Computed values

crystal	space group	method	resistivity times mean free path along worst axis [×10⁻¹⁶ Ω m²]
Ni₆Ge₂B	P-62m	r2SCAN	13.7